r²SCAN+U, with HSE06's ε∞ predicts that Na2MgCrO4 [Pc] has a piezoelectric voltage coefficient g33 along the direction of its maximum of 253.5 mV m/N, a maximum thickness-extensional electromechanical coupling k_t² of 16.3 %, a maximum thickness-shear electromechanical coupling coefficient k² of 28.1 % and a maximum energy harvesting figure of merit e31,f²/ε of 21.2 GPa.